Computed values

Q: What does EAM (force field) give for hexagonal close-packed Mg?
A: The volume of the unit cell is 46.19 Å³, the number of atoms in the cell is 2 and the volume per atom is 23.09 Å³.

Task: estimate the vdW-DF-cx result for InSiTe3 [P-31m, #162].
Answer: volume of the unit cell (Z = 2) 306.5 Å³

Task: estimate the r2SCAN result for ScMgPd6 [P4/mmm].
Answer: volume of the unit cell 123.7 Å³ and number of formula units Z 1

Task: estimate the r2SCAN+rVV10 result for Cs2BeHfTe4 [Fddd, #70].
Answer: volume of the unit cell (Z = 8) 2574 Å³

Task: estimate the r2SCAN result for U2Ir3Ga [P63/mmc, #194].
Answer: volume of the unit cell 210.6 Å³ and number of formula units Z 2

Q: What does r2SCAN give for PbCdS2 [P4/mmm, #123]?
A: The volume of the unit cell is 94.20 Å³ and the number of formula units Z is 1.

Q: What does r2SCAN+rVV10 give for Nb3Sb2Te5 [I-43m, #217]?
A: The volume of the unit cell is 959.6 Å³ and the number of atoms in the cell is 40.

Task: estimate the PBEsol result for FeCo3Ni3Ge [P4mm, #99].
Answer: volume of the unit cell 85.90 Å³, number of formula units Z 1 and volume per atom 10.74 Å³

Task: estimate the r2SCAN result for TlNbO3 [P4mm, #99].
Answer: volume of the unit cell (Z = 1) 80.19 Å³ and volume per atom 16.04 Å³

Q: What does HSE06+D3 give for CO2 [P42/mnm, #136] (remark: doubtful: two programs disagree under rVV10)?
A: The volume of the unit cell (6 atoms) is 90.97 Å³ and the volume per atom is 15.16 Å³.

Task: estimate the HSE06+D3 result for SrSnS3 [Pnma, #62].
Answer: volume of the unit cell 432.6 Å³ and number of formula units Z 4

Task: estimate the TM result for NbIn2 [P4/mmm, #123].
Answer: volume of the unit cell (Z = 1) 63.42 Å³

Task: estimate the SOGGA result for TaV5 [P-3m1].
Answer: volume of the unit cell 82.46 Å³ and number of formula units Z 1

Task: estimate the r2SCAN result for CaAlGaTe4 [Ama2, #40].
Answer: volume of the unit cell 898.0 Å³ and number of atoms in the cell 28

Task: estimate the r2SCAN result for KLiZnH4 [P63, #173].
Answer: volume of the unit cell 198.2 Å³, number of atoms in the cell 14 and volume per atom 14.16 Å³

Task: estimate the optB86b-vdW result for Kr [Fm-3m, #225].
Answer: volume of the unit cell (4 atoms) 180.2 Å³

Q: What does MACE-MPA-0+D3(BJ) (machine-learned potential) give for Ba3Sc4O9 [R-3m, #166]?
A: The volume of the unit cell (hexagonal axes, 48 atoms) is 697.1 Å³.

Q: What does r2SCAN give for LaMnSiN [P4/nmm, #129] (remark: doubtful)?
A: The volume of the unit cell is 127.6 Å³ and the number of formula units Z is 2.

Q: What does PBE give for RbLiTa2O6 [R3m, #160]?
A: The volume of the unit cell (hexagonal axes) is 389.6 Å³, the number of formula units Z is 3 and the volume per atom is 12.99 Å³.

Task: estimate the HSE06 result for GaAl3As2BiSb [Cm, #8].
Answer: volume of the unit cell (Z = 2) 424.8 Å³

Q: What does PET-OMat-S (machine-learned potential) give for MgCdGe2As4 [P1]?
A: The volume of the unit cell is 623.0 Å³, the number of atoms in the cell is 24 and the volume per atom is 25.96 Å³.

Task: estimate the r2SCAN result for Ba3Zr2Te7 [I4/mmm, #139].
Answer: volume of the unit cell 908.8 Å³ and number of formula units Z 2

Task: estimate the SevenNet-0 (machine-learned potential) result for CuAlS2 [Pmn21].
Answer: volume of the unit cell 158.5 Å³, number of atoms in the cell 8 and volume per atom 19.82 Å³

Task: estimate the HSE06 result for GaSnSbO6 [P42nm, #102].
Answer: volume of the unit cell 200.5 Å³ and number of formula units Z 2

Task: estimate the r2SCAN result for TaNbP2 [Pc, #7].
Answer: volume of the unit cell (8 atoms) 126.7 Å³

Task: estimate the MS2 result for Na2ScO6Br [R-3].
Answer: volume of the unit cell (hexagonal axes) 329.7 Å³ and number of formula units Z 3

Task: estimate the PBEsol result for Pb2GeSn [P-4m2].
Answer: volume of the unit cell 139.1 Å³ and number of atoms in the cell 4

Task: estimate the GFN1-xTB (tight binding) result for In3Ga2BAs6 [P3m1].
Answer: volume of the unit cell (Z = 1) 281.8 Å³

Q: What does PBEsol give for SrPtGa [P63/mmc, #194]?
A: The volume of the unit cell (6 atoms) is 139.8 Å³.

Task: estimate the vdW-DF-cx result for Ca18Ga17SbSe18S27 [P3m1].
Answer: volume of the unit cell (Z = 1) 1957 Å³ and volume per atom 24.16 Å³

Q: What does optB88-vdW give for ZrTiSe2Te2 [P3m1, #156]?
A: The volume of the unit cell is 163.5 Å³ and the number of formula units Z is 1.

Q: What does mBEEF give for Cd2PbS2Te [Imm2]?
A: The volume of the unit cell (Z = 2) is 376.0 Å³ and the volume per atom is 31.33 Å³.